compound, space group, case, theory, frequency ω at which the normalized cumulative κ_L of 100 nm grains reaches 50% [1/cm], frequency ω at which the normalized cumulative κ_L of 100 nm grains reaches 90% [1/cm]
Rb2Cu2TiS4, "P42/mcm, tetragonal", calculated at 600 K, DFT (r2SCAN), 46, 121
LiHoO2, "P21/c, monoclinic", calculated at 600 K, DFT (r2SCAN), 66, 304
CaSnS2, "P21/m, monoclinic", calculated at 300 K, r2SCAN+rVV10, 106, 216
Ba12FeSi3S20, "Pm, monoclinic", calculated at 300 K, r2SCAN+rVV10, 35, 72